Task: estimate the r2SCAN result for Ca2RuSn3 [P63/mmc].
Answer: dNN(Ru–Sn) 2.81 angstrom and dNN(Ca–Sn) 3.21 angstrom

Task: estimate the r2SCAN and r2SCAN+rVV10 result for InAsS3 [Cmc21] (remark: signs depend on the cell's orientation).
Answer: lattice contribution to the linear electro-optic coefficient r51 -25.8 pm/V, lattice contribution to the linear electro-optic coefficient r33 5.51 pm/V, lattice contribution to the linear electro-optic coefficient r13 -1.99 pm/V, lattice contribution to the linear electro-optic coefficient r23 1.16 pm/V and lattice contribution to the linear electro-optic coefficient r42 0.81 pm/V

Task: estimate the MS0 result for wurtzite MgTe [P63mc] (-4.5% uniaxial strain along [11-20]).
Answer: hole effective mass (harmonic mean over directions) 0.543 mₑ, strain energy Es 9.279 meV atom⁻¹ and uniaxial normal stress (compression negative) -1.965 GPa

Q: What does r2SCAN+SOC give for holes in Ba2ZrSnO6 [Fm-3m]?
A: The thermopower S with 1e+18 carriers/cm³ at 900 K is 844 μV K⁻¹, the thermopower S with 1e+19 carriers/cm³ at 900 K is 646 μV K⁻¹, the thermopower S with 1e+20 carriers/cm³ at 900 K is 448 μV K⁻¹ and the thermopower S with 1e+21 carriers/cm³ at 900 K is 249 μV K⁻¹.